First-principles data

crystal; space group; functional; result
Ni₄Al; I4/m; EAM (force field); "conventional cell volume 117.9 Å³; number of atoms in the cell 10"
C₈H₁₂P₄; P-1; rVV10; conventional cell volume (Z = 1) 291.2 Å³
CsSnH; P2₁/m; DFT (r2SCAN); "conventional cell volume 206.2 Å³; number of atoms in the cell 6; volume per atom 34.36 Å³"
Na₄RuO₄; I4/m; DFT (PBE); conventional cell volume (Z = 2) 247.0 Å³
Rb₄Fe₁₀O₁₇; R3; DFT (r2SCAN); "conventional cell volume (hexagonal axes) 1138 Å³; number of atoms in the cell 93; volume per atom 12.24 Å³"
MoRh₃Al₂; P4/mmm; PET-OMat-S (machine-learned potential); "conventional cell volume 83.39 Å³; number of formula units Z 1"
FeGeSbO6; P42nm; r²SCAN+U; "conventional cell volume 188.5 Å³; number of atoms in the cell 18"
MgZn3W4N8; C2/m; PET-OMAD-S (machine-learned potential); "conventional cell volume 312.3 Å³; number of formula units Z 2; volume per atom 9.760 Å³"
trigonal Se; P3₂21; DFT (PBEsol); conventional cell volume (3 atoms) 71.89 Å³
C₁₅H₁₃FO₃S; P-1; r²SCAN+rVV10; conventional cell volume (66 atoms) 617.1 Å³
Na₂Th₅(CN₂)₂N₆; P-3m1; DFT (r2SCAN); conventional cell volume (19 atoms) 305.7 Å³
Ni₃Cu₃Sn₂; Pm; MACE-MPA-0 (machine-learned potential); "conventional cell volume (Z = 1) 108.6 Å³; volume per atom 13.58 Å³"
Hf₄CN₃; P4/mmm; DFT (PBEsol); "conventional cell volume 92.93 Å³; number of atoms in the cell 8"
Ir₃PtAl₄; Pmmm; DFT (PBEsol); "conventional cell volume 109.1 Å³; number of formula units Z 1"
IrTe₆Cl₃; R-3c; DFT (LDA); conventional cell volume (hexagonal axes, Z = 6) 1653 Å³
AgCd2GaSe4; I-42m; DFT (r2SCAN); "conventional cell volume 429.4 Å³; number of atoms in the cell 16"